According to r²SCAN, ZrCu4Al (No. 216) has a magnetic moment per formula unit of 0.00 μB.
At the HSE level, NaTaWO6 (No. 15) shows a total spin moment of 0.00 μB per formula unit.
At the r2SCAN+rVV10 level, CdTa2F12 (No. 2) shows a total magnetic moment of 0.00 μB per formula unit.
At the SCAN level, Fe2CoNi (No. 10) shows a total spin moment per formula unit of 7.93 μB.
According to r2SCAN+rVV10, TlCu4S3 (No. 123) has a total magnetic moment of 0.00 μB per formula unit.
According to r2SCAN+U, 2H-silver iron oxide has a magnetic moment of 0.00 μB/formula unit.
At the r2SCAN+rVV10 level, SrMgSbCl (No. 186) shows a total magnetic moment of 0.00 μB per formula unit.
According to r2SCAN+U, CrZrO4 (No. 88) (remark: the magnetic order is undecided) has a net magnetic moment of 2.00 μB per formula unit.
At the r²SCAN level, strontium tungsten oxide (SrWO4) (No. 141) shows a net moment m per formula unit of 0.00 μ_B.
According to HSEsol, Tl3InCl6 (No. 147) has a net moment per formula unit of 0.00 μB.
At the r²SCAN level, Cr3PtAu4 (No. 10) shows a total spin moment of 0.00 μB/formula unit.
At the r²SCAN level, SmMn6Sn6 (No. 191) (remark: 4f moments left out; the magnetic order is undecided) shows a net moment m per formula unit of 21.20 μ_B.